Computed values

Crystal, Symmetry, Method, Result
Al3 As2 Ga3 P4, #8, PBEsol, unit cell volume 506.2 Å³; number of formula units Z 2; volume per atom 21.09 Å³
Cl5 Cs2 Ni1, #123, r2SCAN, cell volume 260.0 Å³; number of formula units Z 1
Ga1 Mn6 N2 Zn1, #225, LDA, volume of the conventional unit cell (Z = 4) 401.7 Å³
Co2 Ni1 Si6, #164, PBEsol, unit-cell volume 114.1 Å³; number of atoms in the cell 9
Hf1 Pt1 S6 Sn1, #149, r2SCAN+rVV10+SOC, unit cell volume (9 atoms) 199.5 Å³; volume per atom 22.16 Å³
NbVRu, I4mm, r2SCAN, cell volume V 89.43 Å³; number of formula units Z 2
6H-cadmium iodide, #164, PBE+D3(BJ), unit-cell volume 320.6 Å³; number of atoms in the cell 9; volume per atom 35.62 Å³
Ni4 Ta3, #139, HSE06, cell volume (Z = 2) 191.1 Å³; volume per atom 13.65 Å³